Formula & Space group & Method & Result \\
\hline
tetragonal AuRhSc2 & #123 & DFT-r2SCAN & conventional cell volume (Z = 1) 71.86 Å³; volume per atom 17.97 Å³ \\
cubic GaZnIrSc & #216 & DFT-r2SCAN & unit cell volume (Z = 4) 241.0 Å³ \\
tetragonal strontium disilicide & - & vdW-DF-cx & unit cell volume 271.0 Å³; number of formula units Z 4 \\
tetragonal Cd3SnTe4 & #121 & DFT-PBEsol & unit-cell volume 588.1 Å³; number of formula units Z 2; volume per atom 36.76 Å³ \\